Computed values

1. Co4Ga5Ru (P4/mmm): r2SCAN meta-GGA mean Bader atomic volume of cobalt 12.1 Å3, mean Bader atomic volume of ruthenium 15.7 Å3, mean Bader atomic volume of gallium 11.4 Å3
2. Au2PdZn2 (R-3m): r²SCAN+SOC average volume per atom 15.4 Å^3/atom
3. tetragonal BaO3Ti (P4mm), molybdenum dopant on a titanium site (Mo_{Ti}): r²SCAN with HSE06 band edges (remark: further charges may be stable; By its imaginary polar vibration the perfect crystal would distort at 0 K, and these numbers are for the undistorted form) number of unpaired electrons in the +2 charge state 0.00, number of unpaired electrons in the +1 charge state 1, number of unpaired electrons in the -1 charge state 3
4. α-quartz SiO2 (P3221), S on O's site next to Zr on Si's site: PBE0 (1+/0) defect level above the top of the valence band 2.62 eV, (0/1−) defect level above the top of the valence band 7.45 eV
5. Br3CdClRb2 (Immm): r²SCAN+rVV10 average volume per atom 34.1 Å^3/atom
6. B12CaY (P4/mmm): r2SCAN meta-GGA imaginary part of the interband dielectric function at 0.5 eV 8.5, imaginary part of the interband dielectric function at 0.75 eV 7.6, imaginary part of the interband dielectric function at 1 eV 8.4, imaginary part of the interband dielectric function at 1.25 eV 2.8, imaginary part of the interband dielectric function at 1.5 eV 1.4, imaginary part of the interband dielectric function at 2 eV 0.73
7. Au2Ni6Pb11Sn (Pm): PET-OMat-S (machine-learned potential) transverse elastic wave velocity in the polycrystal 1.397 km s⁻¹, elastic-constant Debye temperature T_D 164.0 K
8. PtGa2/InGaAs2(110): r2SCAN meta-GGA interface energy per unit area 0.70 J m-2